Bi3Ga4Sb (space group No. 215) was studied in r2SCAN meta-GGA, where its cell volume V equals 249.6 Å³ and its number of atoms in the cell equals 8.
Within PET-OMATPES (a learned potential that was trained on r2SCAN), at its own relaxed structure and not DFT's, B19 PdTi (space group No. 51) is found to have a cell volume V (Z = 2) of 61.76 Å³.